First-principles data

compound	symmetry	functional	remark	result
IrAgCs2Cl6	Fm-3m	PET-OMat-S (machine-learned potential)	-	cell volume (Z = 4) 1111 Å³; volume per atom 27.79 Å³
FeNaCs2H6	P-3m1	PBEsol	-	unit cell volume (Z = 1) 181.3 Å³
InAuSb2	P-4m2	LDA	-	unit cell volume (8 atoms) 243.1 Å³
Pt2VMoTe8	P2	r2SCAN+rVV10	doubtful	conventional cell volume (12 atoms) 316.8 Å³